Simulation summary

We ran r²SCAN on V₆GaAl (Amm2) and found that its energy above hull is 56 meV/atom, its cohesive energy is 4.53 eV/atom, its states at Fermi level is 0.48 per eV per atom, its unenhanced Sommerfeld coefficient is 9.04 mJ/(mol K²) and its density is 6.10 g/cm³.
When CoNi₂InSb (P6̄m2) is calculated with PBEsol+DMFT, the electronic heat capacity coefficient γ is 16.880 mJ/(mol K²).
When Gd2Ni8P (Amm2) is calculated with PBEsol+DMFT at 600 K with a fixed double counting, the magnetic ions' share of the states at the poorer edge of the gap by DMFT, taken as 0 if there is no gap or a wide band sets it is 0.00 % and the electronic heat capacity coefficient by DMFT is 30 mJ/(mol K²).
When CoSn₂ (I4/mcm) is calculated with PBEsol+DMFT, the electronic heat capacity coefficient γ is 5.013 mJ/(mol K²).
When IrPt₆Cu (I4/mmm) is calculated with r²SCAN, the energy above hull is 60 meV/atom, the cohesive energy is 5.66 eV/atom, the states at Fermi level is 0.96 per eV per atom, the unenhanced Sommerfeld coefficient is 18.16 mJ/(mol K²), the density is 20.09 g/cm³ and the formation energy with spin-orbit coupling is -0.014 eV/atom.
We ran r²SCAN on Rh₇Sn₃ (C2/m) and found that its energy above hull is 30 meV/atom, its cohesive energy is 5.10 eV/atom, its states at Fermi level is 0.57 per eV per atom, its unenhanced Sommerfeld coefficient is 13.4 mJ/(mol K²), its density is 11.57 g/cm³ and its formation energy with spin-orbit coupling is -0.306 eV/atom.
When Ba₃Pt₈Tl (R3m) (element: Tl) is calculated with r²SCAN, harmonic, the ratio of the lowest phonon gap's upper edge to its lower (1 if there is no gap) by r2SCAN is 1, the zero-point energy by r2SCAN is 18.0 meV per atom, the vibrational entropy at 298 K by r2SCAN is 553 J/(mol K), the mean frequency of Tl's vibrations by r2SCAN is 58 cm⁻¹, the mean force constant of Tl by r2SCAN is 48 N/m and the root-mean-square displacement of Tl along one axis at 0 K by r2SCAN is 0.0405 Å.
When Ba₄AlAs₄ (P4₂/nmc) is calculated with r²SCAN+rVV10, the energy above hull is 72 meV/atom, the cohesive energy is 3.99 eV/atom, the states at Fermi level is 0.90 per eV per atom, the unenhanced Sommerfeld coefficient is 19.08 mJ/(mol K²) and the density is 4.83 g/cm³.
When Ti₂Pt₂Au (P4/mbm) is calculated with r²SCAN, the energy above hull is 53 meV/atom, the cohesive energy is 5.65 eV/atom, the states at Fermi level is 0.70 per eV per atom, the unenhanced Sommerfeld coefficient is 8.25 mJ/(mol K²), the density is 13.87 g/cm³ and the formation energy with spin-orbit coupling is -0.817 eV/atom.
We ran PBEsol+DMFT on CaIrFeGe₂ (I4̄m2) and found that its electronic heat capacity coefficient γ is 16.865 mJ/(mol K²).
We ran r²SCAN on Ni3Sn2 with Pd on 5 of 12 Ni sites and Al on 2 of 8 Sn sites (remark: it fails the test of stability) and found that its volume change on forming from the elements is -9.31 %, its heat of formation is -0.432 eV/atom and its energy above competing phases is 0.055 eV/atom.
We ran r²SCAN on PrRhO₃ (Pnma) and found that its vibrational entropy (50 K) is 6.5 J/(mol K), its vibrational entropy (100 K) is 26.0 J/(mol K), its vibrational entropy (200 K) is 67.5 J/(mol K), its vibrational entropy (298 K) is 103.5 J/(mol K), its vibrational entropy (600 K) is 180.0 J/(mol K) and its vibrational entropy (1000 K) is 241.0 J/(mol K).
When ZrVP (I4/mmm) is calculated with PBEsol+DMFT, the electronic heat capacity coefficient γ is 5.427 mJ/(mol K²).
When MgTeO₄ (P2/c) is calculated with r²SCAN, the isochoric heat capacity (50 K) is 8.4 J/(mol K), the isochoric heat capacity (100 K) is 33.6 J/(mol K), the isochoric heat capacity (200 K) is 79.2 J/(mol K), the isochoric heat capacity (298 K) is 106.2 J/(mol K), the isochoric heat capacity (600 K) is 135.6 J/(mol K) and the isochoric heat capacity (1000 K) is 144.0 J/(mol K).
When MgNiN (P4/mmm) is calculated with PBEsol+DMFT, the electronic heat capacity coefficient γ is 8.760 mJ/(mol K²).
We ran r²SCAN on CoNi₄Ru (C2/m) and found that its energy above hull is 65 meV/atom, its cohesive energy is 4.88 eV/atom, its states at Fermi level is 0.68 per eV per atom, its unenhanced Sommerfeld coefficient is 9.60 mJ/(mol K²) and its density is 9.71 g/cm³.